Q: What does PET-OMat-S (machine-learned potential) give for magnesium replacing zinc in AuGeZn (space group F-43m, no. 216) (1 in every 8 substituted)?
A: The energy of substitution is -0.68 eV.

Task: estimate the WC result for strontium replacing barium in double perovskite barium indium tantalate (1 in every 8 substituted) (remark: doubtful: it includes the strain energy of another functional's geometry).
Answer: energy of substitution 0.29 eV

Q: What does r2SCAN give for silver replacing platinum in AuMg$_4$PdPt$_2$ (space group R-3m, no. 166) (1 in every 8 substituted)?
A: The energy of substitution is 1.40 eV.

Q: What does PBEsol give for arsenic replacing tin (site 3 of 4) in AuNiSn$_6$ (space group C2/m, no. 12) (1 in every 24 substituted) (remark: doubtful)?
A: The energy of substitution is 0.03 eV.